According to r²SCAN+SOC, LaPdPtGe2 (space group F222, no. 22) (ordered I-4m2 structure) has a calculated band gap of 0.00 eV. At the HSE06 level, Cu2NiTi3(PO4)6 (space group P1) shows a calculated band gap of 2.40 eV. According to r²SCAN, L12 Fe3Pt (+1% biaxial strain in (111), no Poisson relaxation) has a calculated band gap of 0.00 eV. According to HSE06, RbMgSb (space group P63/mmc, no. 194) has a calculated band gap of 1.43 eV.